r2SCAN+U run on Ag3Mn(PO4)2 in P-1 finished: convex hull distance ΔE_hull = 0.0 meV per atom, density ρ = 5.54 g/cm3
r2SCAN run on Li₄OsH₆ in R3̄c finished: convex hull distance ΔE_hull = 0.0 meV per atom, cohesion energy = 3.06 eV per atom, density ρ = 3.80 g/cm3, ΔH_f (incl. SOC) = -0.469 eV per atom
r2SCAN+rVV10 run on La₂AgGaTe₅ in Cmc2₁ finished: convex hull distance ΔE_hull = 45 meV per atom, cohesion energy = 4.16 eV per atom, density ρ = 6.65 g/cm3, ΔH_f (incl. SOC) = -1.135 eV per atom
r2SCAN+U run on CoV2O6·4H2O in C2/c finished: convex hull distance ΔE_hull = 8 meV per atom, density ρ = 2.56 g/cm3
r2SCAN+rVV10 run on LaAt₃ in Cmcm finished: convex hull distance ΔE_hull = 0.0 meV per atom, density ρ = 7.56 g/cm3, ΔH_f (incl. SOC) = -1.351 eV per atom
r2SCAN+U run on Li₃V₂O₂(PO₄)₂ in P1̄ finished: convex hull distance ΔE_hull = 24 meV per atom, density ρ = 3.38 g/cm3
r2SCAN+rVV10 run on KCuCl4 in P21/c finished: convex hull distance ΔE_hull = 28 meV per atom, cohesion energy = 2.91 eV per atom, density ρ = 2.72 g/cm3
r2SCAN+U run on MgCoAs₂O₇ in P2₁/c finished: convex hull distance ΔE_hull = 4 meV per atom, density ρ = 4.29 g/cm3
r2SCAN run on Co₃VSe₂S₂ in Cmm2 finished: convex hull distance ΔE_hull = 33 meV per atom, cohesion energy = 4.31 eV per atom, density ρ = 4.77 g/cm3
r2SCAN+U run on LaV(PO₄)₂ in C2 finished: convex hull distance ΔE_hull = 22 meV per atom, density ρ = 4.18 g/cm3
r2SCAN+rVV10 run on C16H15AgClN3 in P-1 finished: convex hull distance ΔE_hull = 253 meV per atom, cohesion energy = 4.91 eV per atom, density ρ = 1.77 g/cm3
r2SCAN+U+rVV10 run on V₃Cl₈ in C2/m finished: convex hull distance ΔE_hull = 9 meV per atom, density ρ = 2.92 g/cm3